Computed values

Within PBEsol+DMFT, Sc substituting for Mo in cubic perovskite BaMoO3 (Pm-3m) (1 in 8) is found to have a long-time d-shell moment in the paramagnet (maximum over sites) of 0.514 μ_B and an instantaneous d-shell moment (maximum over sites) of 1.797 μ_B.
tetragonal Li2CaPuS4 (No. 119) was studied in r2SCAN meta-GGA, where its electron effective mass m_n* (density of states) equals 19 m_0, its effective density of states for electrons at T = 300 K equals 2.2e+21 per cm³, its spacing of the two lowest conduction bands in the spin channel of the CBM equals 0.00 eV, its effective hole mass equals 4.2 m_0, its valence-band density-of-states effective mass equals 5.1 m_0 and its valence band effective density of states N_v at 300 K equals 2.9e+20 per cm³.
tetragonal MoPd2Zn (No. 123) was studied in r2SCAN meta-GGA, where its ⟨V_Bader⟩(Mo) equals 14.4 Å3, its ⟨V_Bader⟩(Pd) equals 16.1 Å3 and its ⟨V_Bader⟩(Zn) equals 11.2 Å3.
rhombohedral Zr3N2 (No. 166) (under 1.5 GPa pressure) was studied in PET-OMat-S (machine-learned potential), where its lowest optical-branch frequency at the BZ center (negative for an imaginary mode) equals 108.7 cm^-1.
tetragonal Ca3Hg2In (No. 123) was studied in r2SCAN meta-GGA, where its interband ε_2 at 0.5 eV equals 62, its interband ε_2 at 0.75 eV equals 25, its interband ε_2 at 1 eV equals 12, its interband ε_2 at 1.25 eV equals 10, its interband ε_2 at 1.5 eV equals 10 and its interband ε_2 at 2 eV equals 7.9.
Within r2SCAN meta-GGA, tetragonal Hf3Mn2Rh (No. 123) is found to have a ⟨V_Bader⟩(Hf) of 13.9 Å3, a ⟨V_Bader⟩(Mn) of 17.1 Å3 and a ⟨V_Bader⟩(Rh) of 20.7 Å3.
Within r2SCAN+rVV10, triclinic C18H28MnN6O2S2 (No. 2) is found to have a B/G ratio of 2.30, a longitudinal speed of sound of 3.66 km/s, a sound velocity v_T (shear mode) of 1.92 km/s, an average acoustic velocity of 2.15 km/s, a Θ_D of 300 K and a minimum phonon thermal conductivity of 0.92 W/(m K).
Au2PtIn (I-4m2) was studied in r2SCAN meta-GGA, where its N(E_F) equals 0.31 per eV per atom.
Within r2SCAN meta-GGA, hexagonal Zn3InGa3 (No. 194) is found to have a ⟨V_Bader⟩(Zn) of 16.4 Å3, a ⟨V_Bader⟩(In) of 22.1 Å3 and a ⟨V_Bader⟩(Ga) of 18.6 Å3.
Within r2SCAN meta-GGA, orthorhombic ScRuCuAl (No. 47) is found to have a N(E_F) of 0.48 per eV per atom.
Within r2SCAN+rVV10, Na2AuInI6 (R3) is found to have a computed E_g^dir of 1.48 eV and a computed SOC-corrected band gap of 1.33 eV.
tetragonal WNi6Zn (No. 123) was studied in r2SCAN meta-GGA, where its shear modulus of elasticity equals 111 GPa, its Young's modulus of elasticity equals 286 GPa, its Poisson's ratio σ equals 0.29, its density equals 11.1 g/cm3, its bulk modulus −V(∂P/∂V) equals 228 GPa and its elastic anisotropy index Aᵁ equals 0.65.
tetragonal Ti3Rh2Zn (No. 123) was studied in r2SCAN meta-GGA, where its interband ε_2 at 3 eV equals 15 and its interband ε_2 at 5 eV equals 11.
Within r2SCAN + SOC, monoclinic Cu2InGaTe2Se2 (No. 5) (remark: The undoped crystal's own electrons and holes change the coefficient by 10 μV/K or more up to 10¹⁹ per cm³ at 600 K and up to 10¹⁹ at 900 K, and the second set's often at heavier doping and lower temperature too. Those values, of which some even have their sign reversed, hang on the gap, and on giving electrons and holes the same relaxation time. r2SCAN usually makes a gap too narrow. HSE06 gives these bands a gap of 0.84 eV) is found to have a σ/τ (undoped, 300 K) of 0.0052 ×10¹⁸ per Ω m s, a σ/τ (undoped, 600 K) of 0.19 ×10¹⁸ per Ω m s and a σ/τ (undoped, 900 K) of 0.78 ×10¹⁸ per Ω m s.
FeNiRh (I4mm) was studied in r2SCAN meta-GGA, where its L* (CIELAB colour) equals 82, its a* value equals 2, its CIELAB b* (+ yellow, − blue) equals -1 and its C* (CIELAB color) equals 2.
Within r2SCAN+rVV10, the (0001) surface of 3R-TaSe2 (R3m) (ending in Se over Ta, from the bulk band edges) is found to have a surface ionization potential (IP) of 5.61 eV.
Within DFT (PBEsol), monoclinic BaGe3Te4 (No. 6) (+1.5% biaxial strain in (100), no Poisson relaxation) (remark: doubtful: it relaxed to a cell whose proportions differ from the given one's by over 8%) is found to have a conduction-band effective mass of 0.41 m_0.
Within AM05+U, Sr4Pt (P2/m) (on the lattice of Ba4Pt) is found to have a near-Fermi-level density of states (DOS, window half-width ≈ 0.2 eV) of 0.755 states/eV per atom.
A lanthanum-on-platinum antisite in monoclinic La2MgPtO6 (No. 14) was studied in r2SCAN with HSE06 band edges (remark: further charges may be stable), where its 300 K emission peak width (FWHM) for capture of a CBM electron by the 0 charge state equals 0.54 eV.
Within r2SCAN meta-GGA, orthorhombic Zr2S (No. 58) (for T = 600 K) is found to have a phonon frequency at which cumulative κ_lat reaches 50% of the total of 69 cm^-1 and a phonon frequency at which cumulative κ_lat reaches 90% of the total of 131 cm^-1.
Within r2SCAN meta-GGA, neutral hydrogen in an interstitial position in tetragonal CaMnFeGe2 (No. 119) (25-site supercell) is found to have a largest displacement of a host atom of 0.233 angstrom.
Interstitial H in LaAuO (P4/nmm) (in the growth that favours it most) was studied in r2SCAN with HSE06 band edges (remark: The perfect crystal gains by a distortion that a defect or a carrier set off in another calculation, so it is probably unstable at 0 K, and these numbers are for the undistorted form), where its formation energy in the +1 charge state with the Fermi level at the valence band maximum equals 0.55 eV, its formation energy in the 0 charge state with the Fermi level at the valence band maximum equals 0.92 eV and its formation energy in the -1 charge state with the Fermi level at the valence band maximum equals 1.70 eV.
Within r2SCAN meta-GGA, monoclinic BiGaCr2S6 (No. 11) (for T = 300 K) is found to have a percentage ratio of third-order to harmonic forces under classical thermal sampling of 16, a percentage share of four-phonon interactions in the scattering of heat-conducting phonons of 6 and a wave-like tunneling share of κ_L in percent of 2.
Mn6FeSnN2 (P4/mmm) was studied in r2SCAN meta-GGA, where its Mn–N nearest-neighbor distance equals 1.98 angstrom, its Mn–Fe nearest-neighbor distance equals 2.76 angstrom and its Mn–Sn nearest-neighbor distance equals 2.85 angstrom.